Calculated properties

- C4H7N3O5S in Cc: r2SCAN+rVV10 calculated smallest valence-to-conduction band separation at the same k-point 3.96 eV
- Co3Rh2PtNi2 in Cm: HSE06 (remark: doubtful: it includes the strain energy of another functional's geometry) formation enthalpy -0.21 eV per atom
- F-43m GaP(110) on I-42d CuAlS2(110), fit 3: HSE06 (remark: this method missed its lab check) valence-band offset (GaP minus CuAlS2) 0.52 eV, conduction-band offset (GaP minus CuAlS2) -0.39 eV
- a-Zr0.93Al0.07O1.96: r2SCAN with HSE06's shift (remark: a learned potential made the glass) calculated Tauc gap 5.05 eV, RI at 633 nm 2.179
- lanthanum oxycarbonate (La2O2(CO3)) in C2/c: r2SCAN electron DOS effective mass 2.4 mₑ, 300 K effective density of conduction-band states NC 9.5e+19 per cm³, energy separation to the next conduction band 0.00 eV, hole effective mass mh* 2.2 mₑ, density-of-states mass md* for holes 3.6 mₑ, Nv at 300 K 1.7e+20 per cm³
- InGa3Sn3 in P63/m: r2SCAN real part ε1 of the complex permittivity for 633 nm light -49, imaginary dielectric function ε2(633 nm) 21
- SrRh6Sb4 in P-6m2: r2SCAN EFG tensor eigenvalue Vzz for Sr -2.21 ×10²¹ V/m², quadrupole asymmetry parameter for strontium 0.00, modulus of the strontium nuclear quadrupole coupling e²Qq/h 16.3 MHz, highest nuclear quadrupole resonance frequency of strontium 2.72 MHz
- amorphous hafnium yttrium oxynitride (Y/(Hf+Y) = 0.33, N/(N+O) = 0.22): r2SCAN+rVV10 (remark: a learned potential made the glass) mass density (ρ) 8.15 g/cc
- SnN2F4 in P-1: r2SCAN+rVV10 bulk modulus B0 19 GPa
- HfAgGe in I4/mmm: r2SCAN 450 nm reflectance 44 %, 550 nm reflectance 48 %, 633 nm reflectance 51 %, 650 nm reflectance 51 %
- TaTiNb4Si4 in P4/m, +0.5% biaxial strain in the (001) plane: PBEsol lowest zone-center optical phonon frequency (negative if imaginary) 112.3 cm-1
- vanadium digermanide (VGe2) in I4/mmm: LDA formation enthalpy -0.22 eV per atom
- P-3m1 La2O3(0001) with a Fm-3m Co2FeAl(111) overlayer: r2SCAN+rVV10 shortest interatomic distance across the interface 1.85 Å, interface dipole barrier 1.93 eV
- Ac2MnPuS6 in R-3: r2SCAN shifted to the HSE06 gap calculated absorption edge offset above Eg 0.15 eV, direct absorption edge (α = 10 μm⁻¹) 1.67 eV, direct absorption coefficient at 589 nm 34 per μm, maximum theoretical PV efficiency for a 0.5-micrometer-thick absorber (direct absorption only) 28.2 %
- CeYS2F2 in P4mm: r2SCAN real part ε1 of the complex permittivity for 633 nm light 6.3, imaginary dielectric function ε2(633 nm) 0.18
- BaAl4As2O12 in I4/m: r2SCAN closest As–O contact distance 1.80 Å, closest Al–O contact distance 1.86 Å, closest Ba–O contact distance 2.68 Å